Calculations on La2NiAu3Ge4 (space group P-4m2) with r²SCAN yield a 5d-projected electron count per La site in the occupied bands of 2.1, a normalized first moment of the occupied La 5d projected density of states about EF of -2.69 eV, a 4f-projected electron count per La site in the occupied bands of 0.2, a normalized first moment of the occupied La 4f projected density of states about EF of -1.94 eV, a 3d-projected electron count per Ni site in the occupied bands of 8.9 and a normalized first moment of the occupied Ni 3d projected density of states about EF of -1.48 eV. Calculations on La₂NiAl (space group R3m, #160) with r²SCAN yield a magnitude of CQ(Al) of 9.39 MHz and a frequency of the uppermost Al NQR line of 2.82 MHz. With r²SCAN, we obtain for Mg₃Rh₂Ga₇ (space group C2/c, #15) a calculated energy band gap of 0.00 eV. With r²SCAN, we obtain for HfZrCu₂Ge₄ (space group P4mm, #99) an average Bader volume per Hf atom of 14.0 Å^3, an average Bader volume per Zr atom of 14.2 Å^3, an average Bader volume per Cu atom of 12.8 Å^3 and an average Bader volume per Ge atom of 19.2 Å^3. With r2SCAN+U, we obtain for Na2InNpCl6 (space group R3) a Np local moment of 3.71 Bohr magnetons. Calculations on LaPdAuZn (space group R3m, #160) with r²SCAN yield a bulk elastic modulus of 88 GPa. With HSE12s, we obtain for HfPd₂Cu (space group P4/mmm, #123) a density of states within about 0.2 eV of the Fermi energy of 0.568 states/eV per atom and a mean carrier speed at the Fermi energy of 4.195 10⁵ m/s. Calculations on RaGdSi₄N₇ (space group P6₃mc, #186) with r²SCAN yield an energy above the ground-state hull of 17 meV/atom, a cohesive energy (E_coh) of 5.83 eV per atom, a calculated density of 6.11 g cm⁻³ and a DFT+SOC formation energy of -1.389 eV per atom. Calculations on Ba2AuSn (space group P21/m) with r²SCAN yield a V/N of 37.2 Å^3/atom. With r²SCAN, we obtain for Y2Pd3Au2 (space group C2/m) (remark: metallic, and in good metals electrons carry most of the heat) a bulk modulus divided by modulus of rigidity of 2.91, a longitudinal wave velocity of 3.88 km s⁻¹, a shear sound velocity of 1.88 km s⁻¹, a mean sound velocity vm of 2.12 km s⁻¹, a Debye temperature θD of 237 K and a κL,min of 0.60 W m-1 K-1. Calculations on RbHgClF₂ (space group P4/mmm, #123) with r²SCAN yield a r2SCAN band gap before spin-orbit correction of 0.76 eV. Calculations on NaAg₂YCl₆ (space group R3, #146) with r2SCAN+rVV10 shifted to the HSE06 gap yield an ordinary refractive index at 589 nm of 1.85 and a nc(589 nm) of 1.83. Calculations on AgMg₂InTe₄ (space group I4̄2m, #121) (temperature: 300) with HSE06 yield a lattice thermal conductivity along the most conductive direction at 300 K from the Boltzmann transport equation with HSE06 of 3.29 W m-1 K-1, an average lattice thermal conductivity without isotope scattering at 300 K from the Boltzmann transport equation using HSE06 of 3.31 W m-1 K-1, a 4ph share of the total scattering rate of heat-carrying phonons at 300 K (HSE06 phonon BTE) of 25.7 %, a cutoff MFP giving half of the total lattice thermal conductivity at 300 K by the BTE with the HSE06 hybrid functional of 118.9 nm, a lattice contribution to the a-axis thermal conductivity at 300 K (HSE06 + BTE) of 3.29 W m-1 K-1 and a b-axis lattice thermal conductivity at 300 K (HSE06, phonon BTE) of 3.29 W m-1 K-1. With DD-r2SCANH with spin-orbit coupling, we obtain for Mg₂HgCdS₄ (space group I4̄2m, #121) a DD-r2SCANH minimum direct gap minus fundamental gap of 0.00 eV. Calculations on Y₂RhCuGa₄ (space group Amm2, #38) with r²SCAN yield a DOS at the Fermi level of 0.38 per eV per atom. With r2SCAN+rVV10, we obtain for a P4/mmm NbIr (100)/P4/nmm BiOF (001) stack a minimum atom–atom distance between film and substrate of 2.12 Å and a dipole potential step across the interface of -1.45 eV. With r²SCAN, we obtain for inverse spinel MgFe₂O₄ (space group Imma, #74) a heat of formation of -2.09 eV per atom. Experiment gives MgFe2O4 (magnesioferrite, inverse spinel, Fd-3m) a formation enthalpy of -1427 kJ/mol (298 K). With r²SCAN, we obtain for Ba2MgIn4Sn3 (space group P-4m2) a spectral width of the indefinite-permittivity range of 0.12 eV and a mean imaginary dielectric constant ε₂ due to interband transitions at wavelengths of 800 to 2500 nm of 33. With r²SCAN, we obtain for YV₂Fe₁₀ (space group Immm, #71) a smallest iron–iron separation d_min of 2.38 Å, a smallest vanadium–vanadium separation d_min of 2.49 Å and a NN Y–Fe separation of 2.97 Å. With r²SCAN, we obtain for Ba₅SrZn₆ (space group Cmmm, #65) an absorption cross section per unit volume of a small sphere in water from 400 to 700 nm of 38 μm²/μm³ and an absorption cross section per unit volume of a small sphere in water from 700 to 1350 nm of 7.8 μm²/μm³. With r²SCAN, we obtain for Y₅Rh₄Ir (space group P4/mmm, #123) (remark: metallic, and in good metals electrons carry most of the heat) a bulk modulus divided by modulus of rigidity of 3.66, a longitudinal wave velocity of 4.34 km s⁻¹, a shear sound velocity of 1.94 km s⁻¹, a mean sound velocity vm of 2.19 km s⁻¹, a Debye temperature θD of 241 K and a κL,min of 0.62 W m-1 K-1. Calculations on MgZnO2 (space group R-3m) with r²SCAN yield a frequency of the strongest Raman-active phonon of 306 cm⁻¹, an integrated intensity of the strongest Raman line as a percentage of the total of 73, a scattering efficiency of the most intense Raman band of 43 ×10⁻⁹ per cm per sr, a Raman scattering efficiency dS/dΩ summed over all modes of 58 ×10⁻⁹ per cm per sr and a ⟨ε∞⟩ of 3.71. Calculations on (H₃O)UVO₆ (space group P2₁/c, #14) with r2SCAN+rVV10 shifted to the HSE06 gap yield a direct optical absorption onset E_onset at 1 μm⁻¹ of 3.97 eV, a calculated offset of the absorption onset above the band gap of 0.04 eV, a direct optical absorption onset E_onset at 10 μm⁻¹ of 4.22 eV, an α_direct at λ = 589 nm of 0.00 per μm and a maximum theoretical PV efficiency for a 0.5-micrometer-thick absorber (direct absorption only) of 0.0 %. Calculations on LiAg₂Bi₃S₆ (space group C2/m, #12) with r2SCAN shifted to the HSE06 gap yield a calculated offset of the absorption onset above the band gap of 0.68 eV, a direct optical absorption onset E_onset at 10 μm⁻¹ of 2.34 eV, an α_direct at λ = 589 nm of 2.3 per μm and a maximum theoretical PV efficiency for a 0.5-micrometer-thick absorber (direct absorption only) of 13.5 %.